compound & symmetry & case & method & remark & result & experimental value \\
\hline
(001)-oriented Sc4Ru3Sn surface & P4/mmm, no. 123 & - & RPBE & - & RPBE adsorption energy of N -1.93 eV & - \\
Ge–Si0.3125Ge0.6875 heterointerface on Si0.78125Ge0.21875(110) & - & - & HSE06 + SOC & - & conduction band discontinuity ΔE_c (positive if higher in the second layer) -0.0699 eV; valence band discontinuity ΔE_v (positive if higher in the first layer) 0.340 eV; theoretical band gap E_g of the first layer 0.410 eV; theoretical band gap E_g of the second layer 0.681 eV & - \\
Mn4Sb2S7 & P-1 & - & PBEsol+U, on the structure from r2SCAN+rVV10, of the electrons alone, at long wavelengths & - & index of refraction 3.525; optical birefringence 0.394 & - \\
Ca2NiPt4Sb3 & P-4m2, no. 115 & - & r2SCAN meta-GGA & - & mass density 10.1 g/cc & - \\
Y2(CN2)3 & C2/m & - & r2SCAN meta-GGA & - & centre of the most intense infrared absorption band 2103 1/cm; maximum IR mode intensity 11143 km/mol; total infrared intensity 15609 km/mol; maximum polar-mode LO frequency ω_LO 2262 1/cm & - \\
beta-ZrNBr & - & N vacancy defect, growth conditions giving the lowest defect formation energy & r2SCAN+rVV10 with HSE06 band edges & further charges may be stable & formation energy (charge +3, Fermi level at VBM) -2.78 eV; formation energy (charge +2, Fermi level at VBM) -2.44 eV; formation energy (charge +1, Fermi level at VBM) -1.60 eV & - \\
Rb3PdH5 & P4/mbm, no. 127 & Pd vacancy defect, in equilibrium with the host's decomposition products & r2SCAN with HSE06 band edges & - & formation energy (charge +2, Fermi level at VBM) -2.01 eV; formation energy (charge +1, Fermi level at VBM) -0.13 eV; formation energy (charge 0, Fermi level at VBM) 1.81 eV; formation energy (charge -2, Fermi level at VBM) 8.52 eV & - \\
MoCo2Ir & Cmcm & - & r2SCAN + SOC & - & anisotropy constant K 3.71 MJ/m³; magneto-crystalline anisotropy energy E_MCA 0.58 meV per magnetic atom & - \\
Rb4K2SbAs & P-6m2 & - & r2SCAN+rVV10 & - & 4p orbital population per Rb atom (occupied states) 6.0; VBM-referenced center of mass of the occupied Rb 4p partial DOS -12.29 eV; 3p orbital population per K atom (occupied states) 6.0; VBM-referenced center of mass of the occupied K 3p partial DOS -14.75 eV; 5s orbital population per Sb atom (occupied states) 1.8; VBM-referenced center of mass of the occupied Sb 5s partial DOS -7.31 eV & - \\
(310)-oriented Nb3Al2 surface & P4/mbm, no. 127 & - & r2SCAN meta-GGA & - & surface energy 2.37 J/m2 & - \\
CdHg3Se3Te & Amm2, no. 38 & - & MACE-MPA-0+D3(BJ) (machine-learned potential) & - & V/N 30.9 Å3/atom & - \\
Ti3TeSe5 & P31m, no. 157 & - & rev-vdW-DF2 & - & V/N 23.1 Å3/atom & - \\
BiRuTe & P2_1/c, no. 14 & - & r2SCAN+rVV10 & - & K_0 109 GPa & - \\
HoScO2Se & P2_1/m, no. 11 & - & r2SCAN meta-GGA & - & Bader partial charge averaged over Ho sites 2.10 e; Bader partial charge averaged over Sc sites 2.03 e; Bader partial charge averaged over O sites -1.38 e; Bader partial charge averaged over Se sites -1.37 e & - \\
KPbCuCl6 & C2, no. 5 & - & HSE06 hybrid DFT & - & largest magnitude of the magnetisation integrated over one Cu-centred atomic sphere 0.67 μ_B; largest magnitude of the magnetisation integrated over one Pb-centred atomic sphere 0.18 μ_B; largest magnitude of the magnetisation integrated over one Cl-centred atomic sphere 0.17 μ_B & - \\
Mg2PtPd & Cmmm, no. 65 & - & PET-MAD-S 1.6 (machine-learned potential) & - & ΔH_f -0.84 eV atom⁻¹ & - \\
Sn2SSe2Te & P3m1, no. 156 & - & rev-vdW-DF2 & - & ΔH_f -0.27 eV atom⁻¹ & - \\
Au3Zn & Cmmm, no. 65 & - & MS-PBEl & doubtful: it includes the strain energy of another functional's geometry & ΔH_f -0.12 eV atom⁻¹ & - \\
interface between Cu(111) and ZrO2(001) (tetragonal zirconia structure) & - & - & r2SCAN+rVV10 with HSE06 band edges & - & n-type Schottky barrier height 1.13 eV & Cu on ZrO2: Schottky barrier for electrons 3.25 eV (ALD film on (100) Si, internal photoemission) \\
W2Se3Te & P-6m2 & - & DFT (PBEsol) & - & directional harmonic mean hole mass ⟨1/m_h*⟩⁻¹ 0.727 mₑ & - \\
Ag2MnSbS4 & Pmn2_1, no. 31 & - & r2SCAN meta-GGA & - & net magnetization 0.50 μB/atom & - \\
Ba3Mn2ScO9 & P6_3/mmc, no. 194 & at T = 300 K & r2SCAN+U & - & lattice contribution to the thermal conductivity 3.9 W m⁻¹ K⁻¹; isotope-pure lattice thermal conductivity (LTC) 3.9 W m⁻¹ K⁻¹; phonon thermal conductivity for a grain size of 100 nm 2.6 W m⁻¹ K⁻¹; phonon thermal diffusivity D_ph 1.5 mm²/s; C_V per unit volume 2.55 MJ/(m³ K); heat-capacity-weighted mean anharmonic linewidth relative to frequency (%) 2.0 & - \\
LiNd2IrO6 & P21/c & - & r2SCAN meta-GGA & - & Li-site V_zz 0.087 ×10²¹ V/m²; quadrupole asymmetry parameter for lithium 0.82; Li NQCC (absolute value) 0.084 MHz; position of the highest-frequency peak in the lithium NQR spectrum 0.047 MHz & - \\
(0001)-oriented SrZr2CN2 surface & P-3m1, no. 164 & - & r2SCAN meta-GGA & - & workfunction 2.50 eV & - \\